At the r2SCAN with HSE06 band edges level, the La_{Ca} defect in monoclinic CaAl2SiO6 [No. 9] (at the defect's most favorable μ limit) shows a formation energy ΔEf with the Fermi level at the center of the bandgap of -0.42 eV.